DFT results

compound  space group  theory  result
Co2Sc3F15  Pm  r2SCAN+U  maximum atomic magnetic moment μ$_{max}$ 3.14 μB; saturation magnetization 0.00 T; min(E$_{non}$-FM) − E$_{FM}$ -91 meV per magnetic atom
ScHO  F-43m  r2SCAN+D4  net magnetic moment μ 0.00 Bohr magnetons per atom